Compound, Space group, Theory, Remark, Result
SiO2, Pccn, Vashishta (force field), -, unit cell volume 325.0 Å³; number of atoms in the cell 24
trigonal strontium silicide (SrSi2), "P-3m1, no. 164", PET-OMAD-S (machine-learned potential), -, unit cell volume 67.77 Å³; number of formula units Z 1
monoclinic lithium actinium sulfide (LiAcS2), "P21/c, no. 14", r2SCAN+rVV10, -, unit cell volume 375.0 Å³; number of formula units Z 4
trigonal rubidium thallium manganese chloride (Rb3TlMn2Cl9), "P-3m1, no. 164", r2SCAN+U+rVV10, -, unit cell volume 414.6 Å³; number of atoms in the cell 15
rhombohedral W-Co-Cu compound W2Co3Cu3, "R32, no. 155", SevenNet-0 (machine-learned potential), -, "unit cell volume (hexagonal axes, Z = 3) 300.9 Å³; volume per atom 12.54 Å³"
orthorhombic hafnium zirconium titanium germanide (Hf3Zr2TiGe3), "Amm2, no. 38", r²SCAN, -, unit cell volume 344.2 Å³; number of formula units Z 2
tetragonal tantalum chromium tungsten nitride (Ta2CrWN2), "P4mm, no. 99", LDA, -, unit cell volume (Z = 1) 68.17 Å³; volume per atom 11.36 Å³
chalcopyrite LiGaTe2, -, PBEsol, -, unit cell volume (16 atoms) 469.7 Å³
cubic calcium bismuth lead nitride (Ca6BiPbN2), "Fm-3m, no. 225", r2SCAN+SOC, -, unit cell volume 934.3 Å³; number of atoms in the cell 40
orthorhombic Al2Ga3N4P, "Imm2, no. 44", HSE06, -, unit cell volume 250.0 Å³; number of formula units Z 2
cubic promethium tin oxide (Pm2Sn2O7), "Fd-3m, no. 227", r2SCAN+rVV10, -, unit cell volume (Z = 8) 1171 Å³
Ag3TeSe4, C2/m, r²SCAN, -, unit cell volume 359.4 Å³; number of formula units Z 2; volume per atom 22.46 Å³
tetragonal ZnHgBa4Cu2O8, "I4/mmm, no. 139", MACE-MPA-0 (machine-learned potential), -, unit cell volume 591.6 Å³; number of atoms in the cell 32
trigonal Al3NPAs, "P3m1, no. 156", PET-OMAD-S (machine-learned potential), -, unit cell volume (Z = 1) 105.1 Å³; volume per atom 17.52 Å³
tetragonal InGa2B2P5, "I-4m2, no. 119", PET-MAD-S 1.6 (machine-learned potential), -, unit cell volume 347.4 Å³; number of formula units Z 2; volume per atom 17.37 Å³
cubic Mn-Ni compound Mn3Ni, "Pm-3m, no. 221", PBEsol, doubtful, unit cell volume (4 atoms) 41.05 Å³
Zr3TiNbBeB9, P3m1, r²SCAN, -, unit cell volume (Z = 1) 148.5 Å³; volume per atom 9.900 Å³
SrPtSb-type BaPtAs, -, OFR2, -, unit cell volume 76.12 Å³; number of formula units Z 1; volume per atom 25.37 Å³
orthorhombic holmium rhenium carbide (Ho2ReC2), "Pnma, no. 62", r²SCAN, -, unit cell volume (Z = 4) 324.4 Å³
hexagonal cesium antimonide (Cs3Sb), "P63/mmc, no. 194", r2SCAN+rVV10, -, unit cell volume 430.6 Å³; number of formula units Z 2; volume per atom 53.83 Å³
monoclinic Zn3HgSSe3, "Pm, no. 6", PET-OMAD-S (machine-learned potential), -, unit cell volume 184.0 Å³; number of formula units Z 1
monoclinic Cs2BiAsO4, "C2, no. 5", PBEsol, -, unit cell volume (Z = 2) 371.7 Å³
rhombohedral ScSbCr2O6, "R3, no. 146", HSE06, not the ground state, "unit cell volume (hexagonal axes, 30 atoms) 332.3 Å³"
rhombohedral Co-Ag-Cu compound CoAgCu3, "R3m, no. 160", MACE-MPA-0 (machine-learned potential), -, unit cell volume (hexagonal axes) 197.7 Å³; number of formula units Z 3; volume per atom 13.18 Å³